As5PV6 (P-62m); DFT (PBEsol); cell volume 172.4 Å³; number of atoms in the cell 12
Ag5Cu (Pmmm); DFT-LDA; volume of the unit cell 92.00 Å³; number of formula units Z 1
Sr2LaWO6 (C2/m); CHGNet 0.3.0 (machine-learned potential); volume of the unit cell (Z = 2) 310.2 Å³
Ca6Y2O9 (P-31m); r2SCAN meta-GGA; conventional cell volume (Z = 1) 246.7 Å³
AgAuCaGeS4 (C2); r2SCAN meta-GGA; unit cell volume (Z = 2) 368.7 Å³; volume per atom 23.04 Å³
GeO8Sn3 (P2/m); rigid-ion Morse (force field); unit cell volume 135.6 Å³; number of formula units Z 1
Ni5PSi (P4/mmm); r2SCAN meta-GGA; volume of the conventional unit cell 76.38 Å³; number of formula units Z 1
AlAs2Ga3Sb2 (Pmm2); mBEEF; unit-cell volume 207.0 Å³; number of atoms in the cell 8; volume per atom 25.88 Å³